* CoFeNi<sub>2</sub> (I4/mmm, no. 139): r²SCAN reflectance (450 nm) 61 %, reflectance (550 nm) 65 %, reflectance (633 nm) 63 %, reflectance (650 nm) 63 %
* LaPd (Cmcm, no. 63): r²SCAN reflectance (450 nm) 39 %, reflectance (550 nm) 49 %, reflectance (633 nm) 51 %, reflectance (650 nm) 51 %
* MgPt<sub>14</sub>Ti (P4/mmm, no. 123): r²SCAN reflectance (450 nm) 68 %, reflectance (550 nm) 74 %, reflectance (633 nm) 72 %, reflectance (650 nm) 72 %
* Sr2PtAu (P4/mmm): r²SCAN reflectance (450 nm) 46 %, reflectance (550 nm) 50 %, reflectance (633 nm) 51 %, reflectance (650 nm) 51 %
* Au<sub>8</sub>GeMg<sub>2</sub> (Immm, no. 71): r²SCAN reflectance (450 nm) 65 %, reflectance (550 nm) 71 %, reflectance (633 nm) 74 %, reflectance (650 nm) 74 %
* Co<sub>4</sub>GaMn<sub>2</sub>Si (R-3m, no. 166): r²SCAN reflectance (450 nm) 54 %, reflectance (550 nm) 45 %, reflectance (633 nm) 42 %, reflectance (650 nm) 43 %
* Ga<sub>2</sub>Hf<sub>6</sub>Zn (P-62m, no. 189): r²SCAN reflectance (450 nm) 48 %, reflectance (550 nm) 56 %, reflectance (633 nm) 58 %, reflectance (650 nm) 58 %
* GeNdRh (Pnma, no. 62): r²SCAN reflectance (450 nm) 46 %, reflectance (550 nm) 47 %, reflectance (633 nm) 45 %, reflectance (650 nm) 44 %
* C<sub>2</sub>RhSr (Amm2, no. 38): r²SCAN reflectance (450 nm) 41 %, reflectance (550 nm) 48 %, reflectance (633 nm) 43 %, reflectance (650 nm) 42 %
* IrSc<sub>2</sub>Si<sub>3</sub> (Cm, no. 8): r²SCAN reflectance (450 nm) 50 %, reflectance (550 nm) 52 %, reflectance (633 nm) 57 %, reflectance (650 nm) 57 %
* Mg2Pd2Pt3 (C2/m): r²SCAN reflectance (450 nm) 59 %, reflectance (550 nm) 62 %, reflectance (633 nm) 64 %, reflectance (650 nm) 64 %
* PuSe<sub>2</sub> (plutonium diselenide) (P4/nmm, no. 129): r²SCAN reflectance (450 nm) 23 %, reflectance (550 nm) 37 %, reflectance (633 nm) 44 %, reflectance (650 nm) 46 %
* AuCuY (P-6m2, no. 187): r²SCAN reflectance (450 nm) 36 %, reflectance (550 nm) 71 %, reflectance (633 nm) 74 %, reflectance (650 nm) 75 %
* Ni<sub>8</sub>Sb (I4/mmm, no. 139): r²SCAN reflectance (450 nm) 59 %, reflectance (550 nm) 64 %, reflectance (633 nm) 66 %, reflectance (650 nm) 67 %
* LaSc5Ag4 (P4/mmm): r²SCAN reflectance (450 nm) 45 %, reflectance (550 nm) 52 %, reflectance (633 nm) 57 %, reflectance (650 nm) 57 %
* Sc<sub>3</sub>Te<sub>4</sub> (Pbam, no. 55): r2SCAN+rVV10 reflectance (450 nm) 34 %, reflectance (550 nm) 36 %, reflectance (633 nm) 34 %, reflectance (650 nm) 34 %